## Sr2LaF8 [Immm]
HSE06 hybrid DFT results
average DOS within approximately ±0.4 eV of the Fermi level: 0.233 states/eV per atom

## CuRhF5 [C2/c]
HSE06 hybrid DFT results
calculated monolayer band gap: 3.49 eV